Compound; Symmetry; Functional; Result
hexagonal LuMnO3 (lutetium manganite); P6_3cm; r2SCAN+U; "minimum Mn–O interatomic distance 1.88 Å; minimum Lu–O interatomic distance 2.23 Å"
monoclinic Pb4FeSb6S14; P2_1/c; r²SCAN; "minimum Fe–S interatomic distance 2.37 Å; minimum Sb–S interatomic distance 2.45 Å; minimum Pb–S interatomic distance 2.89 Å"
rhombohedral As3Se2; R-3m; r2SCAN+rVV10; "dNN(As–As) 2.50 Å; minimum As–Se interatomic distance 2.64 Å"